At the rigid-ion Morse (force field) level, Al2Ti2O7 [C2/c] (remark: without LO-TO splitting) shows a highest Γ-point phonon frequency of 955 1/cm.
At the r2SCAN+rVV10 level, AlGaBaTe4 [P4/nbm, No. 125] (remark: without LO-TO splitting) shows a highest Γ-point phonon frequency of 333 1/cm.
At the DFT-PBEsol level, Hg2Mg4Se4TeS [Cm, No. 8] (remark: without LO-TO splitting) shows a highest Γ-point phonon frequency of 334 1/cm.
At the DFT-r2SCAN level, In2KCsO2 [Cm, No. 8] (remark: without LO-TO splitting) shows a highest Γ-point phonon frequency of 398 1/cm.